Calculated properties

r²SCAN gives As1 Hg3 O5 (P21/c) a unit-cell volume (36 atoms) of 573.8 Å³.
GGA-PBEsol predicts that Al1 Ga1 In1 P3 (Cm) has a unit-cell volume of 529.8 Å³, a number of formula units Z of 4 and a volume per atom of 22.08 Å³.
r²SCAN predicts that cementite-type Pd3Si has a unit-cell volume (Z = 4) of 232.2 Å³.
MACE-MPA-0 (machine-learned potential) gives HfTaGe2Si2 (C2) a unit-cell volume (12 atoms) of 192.6 Å³ and a volume per atom of 16.05 Å³.
r²SCAN gives Cu4 S3 Se5 Si2 Zn2 (P1) a unit-cell volume (16 atoms) of 318.0 Å³.
HSE gives Pb4 S5 Sn1 (I4/mmm) a unit-cell volume (Z = 2) of 522.4 Å³.
r²SCAN gives kyanite (Al2SiO5) (P-1) a unit-cell volume (32 atoms) of 293.2 Å³.
r²SCAN gives KNa2NbO4 (Pc) a unit-cell volume of 280.8 Å³ and a number of formula units Z of 2.
r2SCAN+rVV10 predicts that Au1 In1 Te2 (I-42m) has a unit-cell volume of 533.8 Å³, a number of formula units Z of 4 and a volume per atom of 33.36 Å³.
PET-OMat-S (machine-learned potential) predicts that Co1 Fe6 Ni3 (Amm2) has a unit-cell volume of 226.5 Å³ and a number of atoms in the cell of 20.
GAM predicts that C1 Ge4 Si1 (P3m1) has a unit-cell volume of 119.2 Å³ and a number of atoms in the cell of 6.
PBEsol+D3(BJ) predicts that As1 Ba2 Cs2 P1 (P4mm) has a unit-cell volume of 234.4 Å³ and a number of formula units Z of 1.
HSE predicts that Ga1 Y1 (Cmcm) has a unit-cell volume (8 atoms) of 192.7 Å³.
SOGGA11 gives Cu1 Hf8 Rh2 Ru1 (I4/mmm) a unit-cell volume of 463.1 Å³, a number of atoms in the cell of 24 and a volume per atom of 19.30 Å³.
vdW-DF-cx gives Ta1 W2 (P63/mmc) a unit-cell volume (Z = 4) of 204.8 Å³.
r²SCAN gives Cs1 N35 Si14 Ta14 (P-6) a unit-cell volume of 837.1 Å³ and a number of formula units Z of 1.
PET-MAD-S 1.6 (machine-learned potential) predicts that Al1 In1 Li2 Te4 (I-4) has a unit-cell volume of 505.1 Å³ and a number of formula units Z of 2.
LDA gives S1 Se4 Te1 Y4 (Cm) a unit-cell volume of 542.3 Å³ and a number of atoms in the cell of 20.
r²SCAN gives vacancy-ordered double perovskite cesium chlorostannate (Fm-3m) a unit-cell volume of 1152 Å³ and a number of formula units Z of 4.
r2SCANh gives Ag3 S4 V1 (I-42m) a unit-cell volume of 355.8 Å³ and a number of atoms in the cell of 16.
r²SCAN gives layered perovskite La2Ag2Ti3O10 a unit-cell volume (34 atoms) of 424.3 Å³.
r2SCAN+rVV10 predicts that C1 I3 O2 Sb1 (P4/mmm) has a unit-cell volume (Z = 1) of 215.1 Å³ and a volume per atom of 30.73 Å³.
HSE06+D3 predicts that H4 K1 N1 S4 W1 (I-4) has a unit-cell volume (Z = 2) of 443.7 Å³.
r²SCAN gives CsK2TlCl4 (P2/m) a unit-cell volume of 275.5 Å³ and a number of formula units Z of 1.